formula, symmetry, method, result
AgCdBr4, No. 10, r²SCAN+rVV10, field gradient Vzz (Ag) -7.87 ×10²¹ V/m²; field gradient's asymmetry (Ag) 0.23; field gradient Vzz (Cd) 9.15 ×10²¹ V/m²; field gradient's asymmetry (Cd) 0.05
Ba2Sn2Sb2As, No. 12, r²SCAN+rVV10, field gradient Vzz (Sb) -21.4 ×10²¹ V/m²; field gradient's asymmetry (Sb) 0.35; quadrupole coupling size (Sb) 281 MHz; highest NQR line (Sb) 82.4 MHz; field gradient Vzz (As) 26.4 ×10²¹ V/m²; field gradient's asymmetry (As) 0.14
NaZnSiO3(OH), No. 19, r²SCAN, field gradient Vzz (Na) 1.03 ×10²¹ V/m²; field gradient's asymmetry (Na) 0.63; quadrupole coupling size (Na) 2.59 MHz; highest NQR line (Na) 1.37 MHz; field gradient Vzz (Zn) -3.07 ×10²¹ V/m²; field gradient's asymmetry (Zn) 0.35
Mn2Rh9Zn, P4/mmm, r²SCAN, field gradient Vzz (Mn) -0.40 ×10²¹ V/m²; field gradient's asymmetry (Mn) 0.02; quadrupole coupling size (Mn) 3.19 MHz; highest NQR line (Mn) 0.957 MHz; field gradient Vzz (Zn) 0.31 ×10²¹ V/m²; field gradient's asymmetry (Zn) 0.24
ordered V2Sn0.5Ge0.5C, No. 187, r²SCAN, field gradient Vzz (C) 0.13 ×10²¹ V/m²; field gradient's asymmetry (C) 0.00
TiNb2Te2Se4, No. 8, r²SCAN+rVV10, field gradient Vzz (Ti) -4.69 ×10²¹ V/m²; field gradient's asymmetry (Ti) 0.28; quadrupole coupling size (Ti) 28.0 MHz; highest NQR line (Ti) 5.96 MHz
AcOF, No. 166, r²SCAN, field gradient Vzz (Ac) 3.19 ×10²¹ V/m²; field gradient's asymmetry (Ac) 0.00; field gradient Vzz (O) -0.24 ×10²¹ V/m²; field gradient's asymmetry (O) 0.00; quadrupole coupling size (O) 0.151 MHz; highest NQR line (O) 0.045 MHz
Sm3FeAlS7, No. 173, r²SCAN, field gradient Vzz (Fe) 15.4 ×10²¹ V/m²; field gradient's asymmetry (Fe) 0.10; field gradient Vzz (Al) -0.21 ×10²¹ V/m²; field gradient's asymmetry (Al) 0.29; quadrupole coupling size (Al) 0.749 MHz; highest NQR line (Al) 0.221 MHz